crystal, symmetry, method, result
CuTe, P63/mmc, r²SCAN+rVV10, unit-cell volume 80.72 Å³; number of atoms in the cell 4
B₄GaN₃P₂, R3m, PET-MAD-S 1.6 (machine-learned potential), "volume of the conventional unit cell (hexagonal axes, 30 atoms) 278.9 Å³; volume per atom 9.295 Å³"